DFT results

| crystal | space group | system | functional | remark | result |
|---|---|---|---|---|---|
| ScSe$_{5}$ | Cmcm, orthorhombic | (0 2 1) slab, terminated by half a plane of Se, with Se beneath | r²SCAN+rVV10 | - | WF 5.09 eV |
| AlB2-type YSi$_{2}$(10-10)/InGaP$_{2}$(001) [zincblende (100)] | - | - | r²SCAN+rVV10 | - | shortest interatomic distance across the interface 2.33 Å; interface dipole 0.59 eV |
| CdBe$_{3}$Se$_{2}$Te$_{2}$ | R3m, rhombohedral | - | PET-MAD-S 1.6 (machine-learned potential) | - | lowest zone-centre optic mode frequency (negative when imaginary) 40.16 1/cm |
| Ni$_{8}$GeSi$_{2}$ | Immm, orthorhombic | - | HSE06 | - | theoretical VBM–CBM gap 0.00 eV |
| Sc2ZrSn | P4/mmm | - | r2SCAN | - | G 41.9 GPa; tensile modulus 106 GPa; Poisson's ratio ν 0.27; crystal density 5.47 g/cm3; bulk modulus (K) 77.8 GPa; universal anisotropy factor A$_{U}$ 1.5 |
| NiRh6Ir | P4/mmm | - | r2SCAN | - | closest Ni–Rh contact distance 2.66 Å; nearest-neighbour spacing d(Rh–Rh) 2.66 Å; closest Rh–Ir contact distance 2.67 Å |
| InNaCl$_{4}$ | C2/m, monoclinic | - | full matrix elements in PBEsol, on HSE06's bands | - | full-matrix-element electron mobility 27 cm²/Vs |
| NdScCl3 | C2/m | - | r²SCAN+rVV10 | - | crystal density 3.84 g/cm3; E$_{compound}$ − E$_{competing}$ phases 64 meV/atom |
| InGaN$_{2}$(100) [wurtzite (11-20)]/Ca$_{3}$WO$_{6}$(001) | - | - | r²SCAN+rVV10 | - | interface separation energy 2.35 J m⁻²; shortest interatomic distance across the interface 2.12 Å; interface dipole 1.96 eV |
| Ga$_{2}$In$_{2}$P$_{3}$As | Cmm2, orthorhombic | - | r2SCAN | - | polycrystalline transverse sound velocity 2.963 km s⁻¹; Debye temperature from elastic wave velocities 342.4 K |
| CaCu3Ti4O12 | Im-3 | (301) surface | r2SCAN | may be polar | surface formation energy 1.41 J m⁻² |
| Pt$_{2}$LaSr | Amm2, orthorhombic | - | r2SCAN | - | zz component of the Sr electric-field-gradient tensor in its principal axis system 0.63 ×10²¹ V/m²; asymmetry parameter η of the Sr EFG tensor 0.83; size of the Sr NMR quadrupolar coupling C$_{Q}$ 4.66 MHz; highest ν$_{NQR}$(Sr) 0.732 MHz; zz component of the La electric-field-gradient tensor in its principal axis system 2.78 ×10²¹ V/m²; asymmetry parameter η of the La EFG tensor 0.94 |
| Al$_{2}$Ti | Pmmn, orthorhombic | (0 1 0) slab, 9.4 Å film | BLYP | - | theoretical VBM–CBM gap 0.00 eV |
| PtNi$_{6}$ | C2/m, monoclinic | - | r2SCAN | - | D(E$_{F}$) 1.23 per eV per atom |
| Zn$_{2}$MgS$_{2}$Te | P3m1, trigonal | - | PET-MAD-S 1.6+D3(BJ) (machine-learned potential) | - | lowest zone-centre optic mode frequency (negative when imaginary) 50.37 1/cm |
| La4VOSe6 | P63mc | at 300 K | r2SCAN | - | phonon frequency at which cumulative κ$_{lat}$ reaches 50% of the total 45 1/cm; phonon frequency at which cumulative κ$_{lat}$ reaches 90% of the total 132 1/cm |
| C$_{10}$H$_{8}$Cl$_{2}$HgN$_{2}$S$_{2}$ | C2/c, monoclinic | - | HSE06 | - | theoretical VBM–CBM gap 4.41 eV |
| Be$_{2}$CeBa$_{2}$P$_{4}$ | C2/m, monoclinic | - | r2SCAN | - | ⟨q$_{Bader}$⟩(Ba) 1.34 e; ⟨q$_{Bader}$⟩(Ce) 1.70 e; ⟨q$_{Bader}$⟩(Be) 1.57 e; ⟨q$_{Bader}$⟩(P) -1.88 e |
| InPtHf | P-62m, hexagonal | - | MACE-MPA-0 (machine-learned potential) | without LO-TO splitting | top zone-centre optical mode 188 1/cm |
| Tl$_{3}$TcSc$_{4}$ | P4/mmm, tetragonal | - | r2SCAN | - | L* value 78; colour parameter a* -1; color parameter b* 0.00; C*$_{ab}$ 1 |
| Ti5Fe8Ge3 | Pm-3m | - | r2SCAN | - | cell volume per atom 12.0 Å^3/atom |
| Hg3Te2IBr | C2/m | - | r²SCAN+rVV10 | - | elastic constant C$_{11}$ 31.8 GPa; elastic constant C$_{12}$ 16.3 GPa; elastic constant C$_{13}$ 19.7 GPa; elastic constant C$_{22}$ 28.0 GPa; elastic constant C$_{23}$ 21.0 GPa; elastic constant C$_{33}$ 35.7 GPa |
| AgAuTe4 | P2/c | electrons | HSE06 with spin–orbit coupling | - | thermopower at 900 K for a doping level of 1e+18 cm⁻³ -24 μV/K; thermopower at 900 K for a doping level of 1e+19 cm⁻³ -54 μV/K; thermopower at 900 K for a doping level of 1e+20 cm⁻³ -171 μV/K; thermopower at 900 K for a doping level of 1e+21 cm⁻³ -93 μV/K |
| β-LaB$_{5}$O$_{9}$ | - | - | r2SCAN | - | elastic constant C$_{44}$ 64.2 GPa; elastic constant C$_{55}$ 46.2 GPa; elastic constant C$_{66}$ 50.3 GPa; elastic constant C$_{15}$ 19.5 GPa; elastic constant C$_{25}$ 5.4 GPa; elastic constant C$_{35}$ -5.3 GPa |